DFT results

HSE06 hybrid DFT predicts that Y2Mn2O5 (space group Pnma) has a total spin moment per formula unit of 0.00 μB. r2SCAN+rVV10 predicts that rhombohedral CaKAsO4 (space group R-3, No. 148) has a total spin moment per formula unit of 0.00 μB. r2SCAN meta-GGA predicts that tetragonal niobium zinc germanide NbZn2Ge (space group I4/mmm, No. 139) has a total spin moment per formula unit of 0.00 μB. DFT (PBE) predicts that Hf2Cr3N5 (space group I4/mmm) (remark: not the ground state) has a total spin moment per formula unit of 7.72 μB. r2SCAN meta-GGA predicts that trigonal Co2Cu7Sn3 intermetallic (space group P3m1, No. 156) (remark: another spin order may be lower) has a total spin moment per formula unit of 2.66 μB. r2SCAN meta-GGA gives orthorhombic lead iron oxide Pb4Fe6O13 (space group Fmm2, No. 42) a total spin moment per formula unit of 0.00 μB. MGGAC predicts that trigonal Co2NiPt3 intermetallic (space group P3m1, No. 156) (remark: another spin order may be lower) has a total spin moment per formula unit of 5.61 μB. LDA+U predicts that orthorhombic nickel tantalum oxide NiTa2O6 (space group Cmmm, No. 65) (remark: not the ground state) has a total spin moment per formula unit of 2.00 μB. r2SCAN meta-GGA predicts that rhombohedral NaBS2 (space group R-3c, No. 167) has a total spin moment per formula unit of 0.00 μB. r2SCAN meta-GGA predicts that rhombohedral barium strontium lead oxide Ba24Sr7PbO32 (space group R3m, No. 160) has a total spin moment per formula unit of 0.00 μB. WC gives orthorhombic zirconium iron osmium boride ZrFeOs2B2 (space group Cmmm, No. 65) (remark: another spin order may be lower) a total spin moment per formula unit of 1.32 μB. r2SCAN+rVV10 gives orthorhombic potassium copper bromide K2Cu2Br5 (space group Ima2, No. 46) a total spin moment per formula unit of 0.59 μB. r2SCAN meta-GGA gives tetragonal Co4Pt4Ni intermetallic (space group I4/mmm, No. 139) a total spin moment per formula unit of 10.05 μB. r2SCAN meta-GGA gives TiTa3C4 (space group I4/mmm) a total spin moment per formula unit of 0.00 μB. r2SCAN meta-GGA gives Mg2Cd3S5 (space group Imm2) a total spin moment per formula unit of 0.00 μB. r2SCAN meta-GGA predicts that cubic europium ruthenium phosphide EuRu4P12 (space group Im-3, No. 204) has a total spin moment per formula unit of 6.77 μB. r2SCAN+rVV10 predicts that cubic rubidium yttrium fluoride Rb3YF6 (space group Fm-3m, No. 225) has a total spin moment per formula unit of 0.00 μB. DFT (PBE) predicts that cubic platinum germanide Pt2Ge (space group Fm-3m, No. 225) has a total spin moment per formula unit of 0.00 μB. WC gives cubic FeNi7 intermetallic (space group Fm-3m, No. 225) a total spin moment per formula unit of 7.26 μB. r2SCAN meta-GGA gives cubic cobalt iron nitride Co3FeN4 (space group P-43m, No. 215) (remark: the magnetic order is undecided) a total spin moment per formula unit of 1.98 μB. r2SCAN meta-GGA gives monoclinic niobium nickel boride NbNi2B2 (space group C2/m, No. 12) a total spin moment per formula unit of 0.00 μB. DFT (PBEsol) predicts that tetragonal Co3Ni intermetallic (space group P4/mmm, No. 123) has a total spin moment per formula unit of 5.48 μB. r2SCAN+rVV10 gives hexagonal Hf5GaSn3 intermetallic (space group P63/mcm, No. 193) a total spin moment per formula unit of 0.00 μB. HSE06 hybrid DFT gives tetragonal CsBrF4 (space group I4/mcm, No. 140) a total spin moment per formula unit of 0.00 μB. r2SCAN meta-GGA predicts that orthorhombic LuZrSn intermetallic (space group Pnma, No. 62) has a total spin moment per formula unit of 1.5 μB. r2SCAN meta-GGA predicts that monoclinic Y4CuAl intermetallic (space group C2/c, No. 15) has a total spin moment per formula unit of 1.41 μB. r2SCAN meta-GGA predicts that tetragonal beryllium indium sulfide BeIn2S4 (space group I-42m, No. 121) has a total spin moment per formula unit of 0.00 μB. DFT (PBE) gives B2 MnNi (space group Pm-3m, No. 221) a total spin moment per formula unit of 4.37 μB. r2SCAN+rVV10 predicts that tetragonal Hg2GeSiS4 (space group I-42m, No. 121) has a total spin moment per formula unit of 0.00 μB. r2SCAN+U predicts that tetragonal magnesium zinc nickel oxide Mg14ZnNiO16 (space group P4/mmm, No. 123) has a total spin moment per formula unit of 0.00 μB. PBE+U gives triclinic scandium nickel oxide ScNi6O8 (space group P-1, No. 2) (remark: another spin order may be lower) a total spin moment per formula unit of 7.01 μB. r2SCAN meta-GGA gives orthorhombic cesium zirconium telluride Cs2ZrTe3 (space group Cmcm, No. 63) a total spin moment per formula unit of 0.00 μB.